Simulation summary

Task: estimate the r²SCAN+rVV10 result for GeTeCl2 in Pnna.
Answer: volume of the conventional unit cell (Z = 4) 506.2 Å³

Task: estimate the MACE-MPA-0 (machine-learned potential) result for Cu2STe in R3m.
Answer: volume of the conventional unit cell (hexagonal axes, 36 atoms) 770.8 Å³

Task: estimate the r2SCAN result for ordered RbSnP0.5Sb0.5 in P3m1, No. 156.
Answer: volume of the conventional unit cell (6 atoms) 212.0 Å³

Task: estimate the PBEsol result for tetragonal germania.
Answer: volume of the conventional unit cell (Z = 2) 56.91 Å³

Q: What does HSEsol give for pyrite-type NiS2 in Pa-3?
A: The volume of the conventional unit cell (Z = 4) is 181.3 Å³.

Q: What does PBE give for InI in Fm-3m?
A: The volume of the conventional unit cell (Z = 4) is 346.0 Å³.

Q: What does r2SCAN give for CaPt3Al2 in P6/mmm?
A: The volume of the conventional unit cell (6 atoms) is 105.8 Å³.

Task: estimate the r2SCAN result for Nd2Co2Ga in Immm.
Answer: volume of the conventional unit cell 203.0 Å³, number of atoms in the cell 10 and volume per atom 20.30 Å³

Q: What does r2SCAN give for HfZr3N in Pmn21, No. 31?
A: The volume of the conventional unit cell (Z = 2) is 192.0 Å³ and the volume per atom is 19.20 Å³.

Task: estimate the r²SCAN+rVV10+SOC result for Ga2AlB2P5 in R3m.
Answer: volume of the conventional unit cell (hexagonal axes, Z = 3) 500.6 Å³

Task: estimate the r²SCAN+rVV10 result for C8H8BrNO2 in P21.
Answer: volume of the conventional unit cell 404.4 Å³, number of formula units Z 2 and volume per atom 10.11 Å³

Q: What does r²SCAN+U give for Ra2UZrO6 in Fm-3m?
A: The volume of the conventional unit cell is 666.8 Å³ and the number of atoms in the cell is 40.